DFT results

* orthorhombic GaGeTe$_{3}$ in Cmc2$_{1}$: r2SCAN+rVV10 permittivity at 633 nm (ε1) 12, permittivity at 633 nm (ε2) 8.6
* orthorhombic BaAu$_{3}$Zn$_{2}$ in Cmcm: r²SCAN permittivity at 633 nm (ε1) -9.1, permittivity at 633 nm (ε2) 17
* tetragonal YCo$_{2}$BP in I4mm: r²SCAN permittivity at 633 nm (ε1) 3.8, permittivity at 633 nm (ε2) 19
* orthorhombic Hf$_{2}$Pd$_{3}$Pt$_{3}$ in Pmmm: r²SCAN permittivity at 633 nm (ε1) 34, permittivity at 633 nm (ε2) 34
* hexagonal Ba$_{4}$RhAuZn$_{2}$ in P$\bar{6}$m2: r2SCAN+rVV10 permittivity at 633 nm (ε1) -4.2, permittivity at 633 nm (ε2) 10
* hexagonal Zr$_{2}$CSb in P6$_{3}$/mmc: r²SCAN permittivity at 633 nm (ε1) -4.8, permittivity at 633 nm (ε2) 17
* tetragonal V$_{4}$WFe in P4/mmm: r²SCAN permittivity at 633 nm (ε1) -0.20, permittivity at 633 nm (ε2) 28
* tetragonal Sr$_{2}$AuGa$_{4}$Ge$_{3}$ in P$\bar{4}$m2: r²SCAN permittivity at 633 nm (ε1) -4.6, permittivity at 633 nm (ε2) 28